First-principles data

At the MACE-MPA-0 (machine-learned potential) level, NbIrSi (space group P-62m) shows a cell volume (9 atoms) of 132.5 Å³.
At the HSE06 level, rutile-type TeO2 shows a cell volume of 85.74 Å³ and a number of formula units Z of 2.
According to r2SCAN, LuCu2BS4 (space group I-42m) has a cell volume (16 atoms) of 256.2 Å³.
According to MACE-MPA-0 (machine-learned potential), La4Pb3GeO4 (space group I4mm) has a cell volume of 562.3 Å³ and a number of formula units Z of 2.
According to r2SCAN, Ba3Sr3Zn2CdGa3 (space group Imm2) has a cell volume (Z = 2) of 773.3 Å³.
According to MACE-MPA-0 (machine-learned potential), Li4Se3S (space group P3m1) has a cell volume of 152.5 Å³ and a number of formula units Z of 1.
According to r2SCAN, SrAu10Al2 (space group Fmmm) has a cell volume of 988.0 Å³, a number of formula units Z of 4 and a volume per atom of 19.00 Å³.
According to PBE, AlInGa2Sb4 (space group P-4m2) has a cell volume of 253.4 Å³ and a number of formula units Z of 1.
According to r2SCAN, Ni2PtAg3Bi6 (space group R-3) has a cell volume (hexagonal axes) of 837.2 Å³ and a number of atoms in the cell of 36.
According to r2SCAN+rVV10, SrGeP (space group P4/nmm) has a cell volume of 155.5 Å³ and a number of formula units Z of 2.
At the HSE06 level, MnPt4Cu3 (space group Pmmm) shows a cell volume of 112.0 Å³ and a number of formula units Z of 1.
According to rigid-ion Morse (force field), SnGe3O8 (space group C2/m) has a cell volume of 240.0 Å³ and a number of formula units Z of 2.
At the r2SCAN+rVV10 level, BeGa2I4 (space group P21/c) shows a cell volume of 948.6 Å³ and a number of formula units Z of 4.
According to PBE, Nb2RuC (space group P63/mmc) has a cell volume of 111.1 Å³, a number of formula units Z of 2 and a volume per atom of 13.88 Å³.
According to r2SCAN, Y6GeC2S3 (space group C2/m) has a cell volume of 494.4 Å³ and a number of atoms in the cell of 24.
At the PBEsol level, LaCuO2 (space group P63/mmc) shows a cell volume (8 atoms) of 141.4 Å³.
According to SevenNet-0 (machine-learned potential), Tl2TeO4 (space group I4/mmm) (remark: doubtful: it relaxed to a cell whose proportions differ from the given one's by over 8%) has a cell volume of 252.6 Å³ and a number of formula units Z of 2.
According to PBE, Cu3AsSe4 (space group Fmm2) has a cell volume (Z = 4) of 739.0 Å³.
At the PBE level, HoNiAs (space group P63/mmc) shows a cell volume of 216.4 Å³, a number of formula units Z of 4 and a volume per atom of 18.03 Å³.
At the PBEsol level, Hf2ZrScAl6 (space group C2) shows a cell volume (40 atoms) of 725.6 Å³.
According to HSE06, kesterite Cu2ZnSiTe4 has a cell volume of 431.2 Å³ and a number of formula units Z of 2.
According to r2SCAN, rhombohedral Cr2S3 has a cell volume (hexagonal axes) of 516.6 Å³ and a number of formula units Z of 6.
At the MACE-MPA-0 (machine-learned potential) level, TaMnNiRh5 (space group Pmmm) shows a cell volume of 113.6 Å³ and a number of atoms in the cell of 8.
At the r2SCAN+D3(BJ) level, AlBPSb (space group P3m1) shows a cell volume of 76.90 Å³, a number of atoms in the cell of 4 and a volume per atom of 19.22 Å³.